Computed values

crystal & space group & theory & result \\
\hline
galena (PbS) & Fm-3m & RPBE & conventional cell volume 224.7 Å³; number of atoms in the cell 8 \\
trigonal MgCd2O3 & P3m1 & PET-OMat-S (machine-learned potential) & unit cell volume 185.5 Å³; number of atoms in the cell 12 \\